Formula, Space group, System, Theory, Remark, Result
Ba2P, #225, -, rSCAN, -, average volume per atom 38.2 Å³/atom
Ti2Ru3As2, #160, "point defect Ge_As, under growth conditions most conducive to the defect, on the 3a site at (0, 0, 0.25)", r2SCAN with HSE06 band edges, -, charge-state 0 formation energy (EF at the VB maximum) 0.51 eV; charge-state -1 formation energy (EF at the VB maximum) 0.51 eV
Cu3PSe4, Pmn21, "interstitial Se, in the growth that favours it most", r2SCAN with HSE06 band edges, further charges may be stable, charge-state 0 formation energy (EF at the VB maximum) 1.88 eV; charge-state -1 formation energy (EF at the VB maximum) 3.12 eV; charge-state -2 formation energy (EF at the VB maximum) 4.53 eV
silver (111) (Fm-3m)/Cu3VS4 (110) (P-43m), -, -, r2SCAN+rVV10 with HSE06 band edges, this method failed a lab check: a barrier's change between two metals on one substrate, barrier height ΦBn 1.01 eV; barrier height ΦBp 0.994 eV
YRh2GaSi (100) surface, #129, 4.1 Å thick film, HSE06 hybrid DFT, -, N(E) within ~0.2 eV of EF 0.310 states/eV per atom
GeSi3, #63, -1.5% (001) biaxial strain, r2SCAN0, -, calculated band gap 1.64 eV
W3MoSe4S4, #187, -, r2SCAN+rVV10 and r2SCAN, -, dimensionless Fröhlich hole–phonon coupling constant 0.016; binding energy E_pol of a hole polaron 0.59 meV; hole effective mass including the polaron correction 0.79 mₑ
MnSeF, #156, -, r2SCAN meta-GGA, -, N(E) within ~0.2 eV of EF 0.326 states/eV per atom; Fermi-surface average of vF 3.198 10⁵ m/s; spin polarization near the Fermi level 100 %; maximum atom-resolved spin moment 4.038 μB
MgNiGe2O6, #15, -, r2SCAN+U, -, "hydrostatic pressure coefficient of the energy gap 4.3 meV/GPa; calculated hydrostatic deformation potential of the gap (dE_g/dlnV) -0.52 eV; calculated hydrostatic deformation potential of the lowest direct gap (dE/d ln V) -0.50 eV; volume dependence of the magnetic moment, ∂ln m/∂ln V 0.01; K 121 GPa"
V6Si5, #72, "neutral point defect v_Si, Wyckoff position 4a at (0, 0, 0.25), Si-rich limit", r2SCAN meta-GGA, -, formation enthalpy 2.66 eV
Rb4IrF10, #87, -, r2SCAN meta-GGA, -, DOS at the Fermi level 0.57 per eV per atom
BaSi7P10 (01-1) surface, #1, "top layer P, then Si, from the bulk band edges", r2SCAN meta-GGA, -, E_vac − E_CBM 4.77 eV
AuIn2, #225, uniaxial [110] strain of +1.5%, DFT (PBEsol), -, lowest zone-center optical phonon frequency (negative if imaginary) 113.1 1/cm
Ra2EuWO6, #225, -, r2SCAN meta-GGA, -, interband contribution to ε2 at 0.5 eV 10; interband contribution to ε2 at 0.75 eV 5.3; interband contribution to ε2 at 1 eV 4.4; interband contribution to ε2 at 1.25 eV 5.6; interband contribution to ε2 at 1.5 eV 0.34; interband contribution to ε2 at 2 eV 0.00
Sr5N2Se2, #12, -, MGGAC, -, direction-averaged hole mass mh (harmonic mean) 1.893 mₑ
Zn7InCrSn3ON11, #6, -, "Meep, on r2SCAN with the gap of HSE06", -, polarization extinction ratio (PER) of the wire grid at 193 nm 57.0 dB; wire-grid polarizer transmittance at 193 nm 28 %
AgHg2GaS4, I-42m, -, optPBE-vdW, -, highest phonon frequency at q = 0 for the cell used in the calculation 307.6 1/cm
Be2CdPbSe4, #82, -, PET-OMat-S (machine-learned potential), -, K0 48 GPa
CuPS3 (100) surface, #136, "top layer 2 S, then S, from the bulk band edges", HSE06 hybrid DFT, -, E_vac − E_VBM 6.13 eV
V6SiC3, #11, -, r2SCAN meta-GGA, -, interband contribution to ε2 at 3 eV 14; interband contribution to ε2 at 5 eV 12
La2Pd3GeSi4, #115, -, r2SCAN meta-GGA, -, density ρ 7.00 g/cm3
Sr5CaBi4, C2/m, -, r2SCAN+rVV10, -, 46 component of the elastic stiffness tensor in Voigt notation 0.0 GPa
HfZrNiIr, #216, -, r2SCAN meta-GGA, -, interband contribution to ε2 at 3 eV 15; interband contribution to ε2 at 5 eV 12
AuZn, #221, lattice parameters set to AuCu values, r2SCAN meta-GGA, -, mean distance to the closest neighbouring atom 2.661 Å; average distance from the Zn site to its 8 nearest neighbors 2.661 Å
Cu6TaNbSe8, #115, -, r2SCAN meta-GGA, -, K0 38 GPa
Th3P4-type trihafnium tetranitride, -, -, r2SCAN meta-GGA, -, "r2SCAN phonon thermal conductivity in the a direction at 300 K from Boltzmann transport theory 6.65 W/(m K); phonon thermal conductivity along b at 300 K from r²SCAN Boltzmann transport calculations 6.65 W/(m K); c-axis κ_lat at 300 K from first-principles Boltzmann transport (r²SCAN) 6.65 W/(m K); r2SCAN BTE mean free path Λ50 at 50% thermal conductivity accumulation at 300 K 11.5 nm; mean κ_lat at 300 K with no phonon–isotope scattering (r2SCAN phonon BTE) 7.27 W/(m K); τ_4ph⁻¹/τ_tot⁻¹ for heat-carrying modes (r2SCAN-BTE, T = 300 K) 5.0 %"
K2B12H12, Fm-3, at 300 K, r2SCAN meta-GGA, -, phonon frequency below which 50% of the heat is carried 52 1/cm; phonon frequency below which 90% of the heat is carried 97 1/cm
V6Mo3ZnW2, #71, -, DFT (PBEsol), -, lowest zone-center optical phonon frequency (negative if imaginary) 128.0 1/cm
HfSn2GeO8, #35, -, DFT-LDA, -, me* 0.28 mₑ
NiGa2GeO6, C2/c, -, r2SCAN+U and HSE06, -, vibrational frequency with the highest IR intensity 413 1/cm; highest infrared intensity among the vibrational modes 1081 km/mol; total infrared absorption intensity 6289 km/mol; maximum polar LO phonon wavenumber 837 1/cm
OsSi4P4, #1, -, vdW-DF2, -, calculated lowest direct bandgap 1.842 eV
Lu2CdS4 (110) surface, #227, "top layer a half layer of Lu, then S, from the bulk band edges", HSE06 hybrid DFT, -, E_vac − E_VBM 5.91 eV